Computed values

With r²SCAN, we obtain for calcite-type LuBO3 a conventional cell volume (hexagonal axes, Z = 6) of 340.5 Å³ and a volume per atom of 11.35 Å³.
Calculations on Mg2ZnO3 in Cmmm with r²SCAN yield a volume of the unit cell (24 atoms) of 226.7 Å³.
Calculations on LaAuAl3Ga3 in P4mm with r²SCAN yield a volume of the conventional unit cell (8 atoms) of 157.7 Å³.
Calculations on Co2PdAu6 in C2/m with HSE yield a volume of the conventional unit cell of 294.4 Å³, a number of atoms in the cell of 18 and a volume per atom of 16.35 Å³.
Calculations on In2GaAlO6 in R3 with SevenNet-l3i5 (machine-learned potential) yield a cell volume V (hexagonal axes, 30 atoms) of 336.4 Å³.
Calculations on AuGeAs in R3m with optB86b-vdW yield a unit cell volume (hexagonal axes, Z = 3) of 219.3 Å³.
With r²SCAN, we obtain for TaFeNiRu in Pmmm a cell volume (4 atoms) of 53.24 Å³ and a volume per atom of 13.31 Å³.
With PET-OMat-S (machine-learned potential), we obtain for BaCaMg4Sb4 in P2/m a conventional cell volume of 310.9 Å³, a number of formula units Z of 1 and a volume per atom of 31.09 Å³.
With rMS-RPBEl, we obtain for Cs4Au2PBi in Amm2 a volume of the unit cell (Z = 2) of 700.2 Å³.
Calculations on Y2NiPt3Ge4 in P-4m2 with r²SCAN yield a unit-cell volume of 178.9 Å³ and a number of formula units Z of 1.
With AM05, we obtain for Ni2WSb in Fm-3m (remark: doubtful) a unit cell volume of 220.8 Å³ and a number of atoms in the cell of 16.
Calculations on Ti3Rh5 in P21/m with r²SCAN yield a volume of the unit cell (16 atoms) of 230.1 Å³ and a volume per atom of 14.38 Å³.
With r²SCAN, we obtain for TiNbSiC in P-3m1 a unit cell volume of 107.2 Å³ and a number of formula units Z of 2.
With r²SCAN, we obtain for LuAcPt in I4/mmm a unit-cell volume of 335.3 Å³ and a number of formula units Z of 4.
Calculations on Pt2CuAl6 in P-3m1 with r²SCAN yield a volume of the unit cell of 150.4 Å³ and a number of atoms in the cell of 9.
With GGA-PBEsol, we obtain for FeCo3Pd3 in Imm2 a unit cell volume of 175.4 Å³ and a number of atoms in the cell of 14.
Calculations on Mg2CdZnS4 in R-3m with SevenNet-0 (machine-learned potential) yield a unit cell volume (hexagonal axes) of 438.3 Å³ and a number of atoms in the cell of 24.
Calculations on KV(HPO3)2 in Cmc2_1 with r2SCAN+U yield a volume of the conventional unit cell (48 atoms) of 603.4 Å³.
With r²SCAN, we obtain for Zr3TiGaAl3 in Pm a unit-cell volume (8 atoms) of 146.5 Å³.
Calculations on MgZrGa2 in P4/mmm with PET-OMAD-S (machine-learned potential) yield a unit cell volume (Z = 1) of 70.01 Å³.
With r²SCAN, we obtain for BaPt in Fm-3m a volume of the unit cell (Z = 4) of 261.0 Å³ and a volume per atom of 32.63 Å³.
Calculations on Hg3MgS4 in Amm2 with r²SCAN yield a cell volume (16 atoms) of 403.4 Å³ and a volume per atom of 25.21 Å³.
With r2SCAN+rVV10, we obtain for ZnMoTeO6 in P2_12_12 a unit cell volume of 231.8 Å³ and a number of atoms in the cell of 18.
Calculations on Mg2ZrRu4Ge in P4/mmm with GGA-PBEsol yield a conventional cell volume (Z = 1) of 118.1 Å³.
Calculations on Li2TaVSe4 in P-6m2 with r²SCAN yield a volume of the conventional unit cell of 143.6 Å³ and a number of atoms in the cell of 8.
Calculations on Ag4Ni in C2/m with GGA-PBEsol yield a unit cell volume (Z = 2) of 154.1 Å³.
Calculations on SrScZn2Ga2 in P-3m1 with GGA-PBEsol yield a unit cell volume of 121.8 Å³, a number of formula units Z of 1 and a volume per atom of 20.31 Å³.
Calculations on NbSi7C8 in P3m1 with GFN1-xTB (tight binding) yield a unit cell volume of 185.6 Å³ and a number of formula units Z of 1.
Calculations on stannite Cu2CdSnSe4 in I-42m with r2SCAN+D3(BJ)-ATM yield a unit-cell volume of 387.7 Å³ and a number of formula units Z of 2.
Calculations on CsTl2I3 in P-3m1 with r²SCAN yield a cell volume (Z = 1) of 290.4 Å³.
Calculations on Cd3HgS2Se2 in P3m1 with PBEsol+D3 yield a conventional cell volume of 208.2 Å³ and a number of formula units Z of 1.
Calculations on Cs2SrF4 in I4/mmm with HSE yield a cell volume of 341.3 Å³, a number of atoms in the cell of 14 and a volume per atom of 24.38 Å³.